With optB88-vdW, we obtain for a neutral P-on-Sb antisite in GaAlPSb [P2/m] (32-atom cell, from the pure elements) (remark: doubtful: it includes the strain energy of another functional's geometry) a formation energy of -1.08 eV.

With r2SCAN, we obtain for YNi2Ga2 [I4/mmm] an unscreened plasma frequency of 5.84 eV, a √⟨v_F²⟩ of 5.88 ×10⁵ m/s, an interconnect figure of merit ρλ of 8.75 ×10⁻¹⁶ Ω m², a min. plasma freq. of 4.35 eV, a maximum Drude plasma frequency of 6.45 eV and a ρλ product along the best axis of 7.10 ×10⁻¹⁶ Ω m².

With r2SCAN, we obtain for Ta8W [I4/mmm] a density of states at the Fermi energy including spin-orbit interaction of 1.12 per eV per atom and a cohesive energy per atom with spin-orbit coupling (SOC) of 7.54 eV per atom.

Calculations on SrIr2Zn [R-3m] with r2SCAN yield an electronic DOS at the Fermi energy of 0.73 per eV per atom.

With r2SCAN, we obtain for IrPd4Pt4 [I4/mmm] a 450 nm reflectance of 70 %, a 550 nm reflectance of 75 %, a 633 nm reflectance of 77 % and a 650 nm reflectance of 78 %.

With r2SCAN, we obtain for Li4Pa3PuS8 [R-3m] a first-neighbor distance r(Li–S) of 2.68 Å, a first-neighbor distance r(Pa–S) of 2.77 Å and a first-neighbor distance r(Pu–S) of 2.81 Å.

With r2SCAN+U, we obtain for Na3Mg2NpO6 [C2/m] an E_f of -2.66 eV per atom.

With MS-PBEl, we obtain for SrBi2Al2O7 [R32] an average volume per atom of 17.3 Å³/atom.

With r2SCAN, we obtain for K2Eu(CO3)2 [R-3m] a conduction-band effective mass parallel to the ab plane of 0.62 m_e and a conduction-band effective mass along c of 0.99 m_e.

Calculations on ZrIr2Zn [P4/mmm] (+1.5% biaxial strain in the (110) plane) with r2SCAN yield a lowest optical-branch frequency at the BZ center (negative for an imaginary mode) of 112.0 1/cm.

With r2SCAN, we obtain for SrPd2Ge [P6_3/mmc] an unscreened free-carrier plasma energy ħω_p of 6.11 eV, a minimum Drude plasma frequency over polarization directions of 2.35 eV, a lowest plasmon energy of 10.88 eV, a plasmonic figure of merit −ε′/ε″ at 633 nm of 0.61, a solar absorptance of an opaque sample of 37 % and a VLT (10 nm film) of 49 %.

Calculations on HfCo3Si2 [P6/mmm] with r2SCAN yield a 450 nm reflectance of 52 %, a 550 nm reflectance of 50 %, a 633 nm reflectance of 47 % and a 650 nm reflectance of 45 %.

Calculations on TaTe4I [P-1] with rev-vdW-DF2 yield a net magnetization of 0.00 μB per atom.

With r2SCAN, we obtain for Mg2In7 [P-31m] a stiffness coefficient c11 of 49.6 GPa, a stiffness coefficient c12 of 27.8 GPa, a stiffness coefficient c13 of 45.2 GPa, a stiffness coefficient c33 of 55.5 GPa, a stiffness coefficient c44 of 12.2 GPa and a stiffness coefficient c15 of 4.9 GPa.

Calculations on VSi2P4 [R3m] with r2SCAN yield a K_0 of 39 GPa.

With r2SCAN, we obtain for Na2LiVO4 [Pmn2_1] an a-axis hole effective mass of 5.3 m_e, a c-axis hole effective mass of 8.3 m_e and a m_h* (∥ b) of 9.2 m_e.

Calculations on Y3MgIn2 [P4/mmm] with r2SCAN (remark: metallic, and in good metals electrons carry most of the heat) yield a ratio of bulk modulus to shear modulus of 1.88, a longitudinal sound velocity v_L of 4.23 km s⁻¹, a speed of sound (transverse waves) of 2.36 km s⁻¹, an average acoustic velocity of 2.63 km s⁻¹, a T_D of 262 K and a κ_ph,min of 0.56 W/mK.

Calculations on K4Cd2SnGe [Amm2] with r2SCAN yield an E above hull of 2 meV per atom, an atomization energy per atom of 1.84 eV per atom, a theoretical density of 3.32 g/cm^3 and a DFT+SOC formation energy of -0.251 eV per atom.

Calculations on neutral antisite tellurium on the selenium sublattice (site 2 of 3) in ordered Pb2SnSe1.5Te1.5 [P1] (24-atom cell, from the pure elements) with r2SCAN (remark: doubtful: it includes the strain energy of another functional's geometry) yield a formation energy of 0.47 eV.

With r2SCAN+rVV10 shifted to the HSE06 gap, we obtain for C17H13FN2OS [P-1] a calculated absorption edge offset above E_g of 0.11 eV, an optical absorption edge at 10 μm⁻¹ (direct transitions only) of 2.81 eV, an α_dir(589 nm) of 0.00 per μm and a η_max of an ideal 0.5 μm thick solar cell (direct transitions only) of 9.7 %.

With BEEF-vdW, we obtain for CsRbScAgF6 [R3] (remark: doubtful) an average volume per atom of 19.4 Å³/atom.

With r2SCAN, we obtain for CmCO [C2/m] a DOS effective mass m_d* of the conduction band of 1.2 m_e, a N_c at 300 K of 3.3e+19 per cm³, a ΔE to next CB (same spin) of 0.95 eV, a hole effective mass m_p* of 3.8 m_e, a hole DOS mass m_dh of 6.8 m_e and an effective density of states in the valence band at 300 K of 4.4e+20 per cm³.

With r2SCAN+rVV10, we obtain for Cs3La2NpSe6 [C2/m] a n(Cs 5p) per atom summed over filled states of 6.0, a centre of gravity of the occupied Cs 5p states with respect to the top of the valence band of -9.11 eV, a n(La 5d) per atom summed over filled states of 1.7, a n(La 4f) per atom summed over filled states of 0.2, a centre of gravity of the occupied La 4f states with respect to the top of the valence band of -1.79 eV and a n(Np 6d) per atom summed over filled states of 1.8.

With r2SCAN+U, we obtain for Ba3V4(PO4)6 [P2_1] an effective electron mass at 5° to the ab-plane normal of 23 m_e.